Simulation summary

| formula | symmetry | theory | result |
|---|---|---|---|
| Ga3Cr2Si | Fmmm, orthorhombic | r2SCAN meta-GGA | unit cell volume 385.9 Å³; number of formula units Z 4; volume per atom 16.08 Å³ |
| MoV2Ge2 | P4/mbm, tetragonal | HSE06 hybrid DFT | unit cell volume 141.4 Å³; number of atoms in the cell 10; volume per atom 14.14 Å³ |
| TiNi4Zn3 | Pmma | r2SCAN meta-GGA | unit cell volume 191.0 Å³; number of atoms in the cell 16 |
| K15N16O16ClF32 | P1, triclinic | r2SCANh | unit cell volume 1274 Å³; number of atoms in the cell 80 |
| Gd3Co2Ge7 | Cmmm | r2SCAN meta-GGA | unit cell volume (24 atoms) 440.4 Å³ |
| antifluorite Mg2Si | - | r2SCAN meta-GGA | unit cell volume (12 atoms) 253.3 Å³ |
| AlZn2AgO4 | I-42m, tetragonal | r2SCAN meta-GGA | unit cell volume (16 atoms) 193.8 Å³ |
| CuPS | Pnma | r2SCAN meta-GGA | unit cell volume (12 atoms) 207.6 Å³ |